At the r²SCAN+rVV10 level, 38In2O3–17.1Ga2O3–34.1ZnO–10.9SnO2 glass (mol%) (remark: a learned potential made the glass) shows a density of 6.336 g cm⁻³, an E-modulus of 113.260 GPa, an average coordination number of the cations of 5.166, an average bond distance of 2.072 Å and a formation energy per atom of -1.795 eV atom⁻¹.
At the DFT (r2SCAN) level, ordered Ge0.25Si0.75O2 [C2/m] shows a density of 4.827 g cm⁻³, an average distance from each atom to its closest neighbor of 1.774 Å, an a-axis lattice constant of 8.467 Å, a b lattice parameter of 5.454 Å, a cell parameter along the c axis of 4.244 Å and a conventional unit cell angle β of 90.45 deg.